DFT results

Cs3Pb2(CO3)3I (C2/m)
functional: DFT-r2SCAN
main component Vzz of the EFG tensor at I: 10.2 ×10²¹ V/m²
iodine electric field gradient (EFG) asymmetry parameter: 0.04
unsigned quadrupole coupling constant (QCC) of I: 169 MHz
I NQR frequency ν_NQR (highest line): 50.7 MHz

Ca2Pd3AuGa4 (P-4m2)
functional: DFT-r2SCAN
main component Vzz of the EFG tensor at Ca: 0.85 ×10²¹ V/m²
calcium electric field gradient (EFG) asymmetry parameter: 0.02
unsigned quadrupole coupling constant (QCC) of Ca: 0.840 MHz
Ca NQR frequency ν_NQR (highest line): 0.180 MHz

orthorhombic CuGdBaTe3 (Cmcm, orthorhombic)
functional: r2SCAN+rVV10
main component Vzz of the EFG tensor at Ba: -2.53 ×10²¹ V/m²
barium electric field gradient (EFG) asymmetry parameter: 0.69
unsigned quadrupole coupling constant (QCC) of Ba: 14.5 MHz
Ba NQR frequency ν_NQR (highest line): 7.78 MHz
main component Vzz of the EFG tensor at Gd: -1.77 ×10²¹ V/m²
gadolinium electric field gradient (EFG) asymmetry parameter: 0.40

monoclinic V2Co2MgO8 (Pm, monoclinic)
functional: r2SCAN+U
main component Vzz of the EFG tensor at Mg: -2.52 ×10²¹ V/m²
magnesium electric field gradient (EFG) asymmetry parameter: 0.71
unsigned quadrupole coupling constant (QCC) of Mg: 12.1 MHz
Mg NQR frequency ν_NQR (highest line): 3.36 MHz
main component Vzz of the EFG tensor at Co: 9.18 ×10²¹ V/m²
cobalt electric field gradient (EFG) asymmetry parameter: 0.25